crystal, method, remark, result
tetragonal Zr₂Ni (110) on top of ζ-Fe2N-type W₂C (010), r2SCAN+rVV10, -, W_sep 5.13 J m⁻²; d_min (film–substrate) 2.25 Å; Φ(Zr₂Ni) − Φ(W₂C) -1.21 eV
NaCl-type GdSb (100) on top of tetragonal ZrSiSe (001), r2SCAN+rVV10, -, W_sep 0.47 J m⁻²; d_min (film–substrate) 3.00 Å; Φ(GdSb) − Φ(ZrSiSe) -0.78 eV
hexagonal La (0001) on top of tetragonal GeO₂ (110), r2SCAN+rVV10, this method failed a lab check: work of separation, W_sep 2.85 J m⁻²
"SnSe (010) [Cmcm] on top of cubic BaSnO₃ (110), fit 3", r2SCAN+rVV10, -, W_sep 0.785 J m⁻²; d_min (film–substrate) 2.09 Å; interfacial dipole shift -0.0893 eV
cubic Si (110) on top of tetragonal ZnSnP₂ (110), r2SCAN+rVV10, -, W_sep 2.51 J m⁻²; closest approach of atoms across the junction 2.28 Å; potential step due to the interface dipole 0.18 eV
cubic FeCo (110) on top of cubic BaZrO₃ (100), r2SCAN+rVV10, this method failed a lab check: work of separation, W_sep 1.71 J m⁻²
orthorhombic NiSi (011) on top of orthorhombic Ag₃PS₄ (110), r2SCAN+rVV10, this method failed a lab check: work of separation, W_sep 1.25 J m⁻²
orthorhombic TiGe₂ (010) on top of hexagonal Li₃As (0001), r2SCAN+rVV10, this method failed a lab check: work of separation, W_sep 0.70 J m⁻²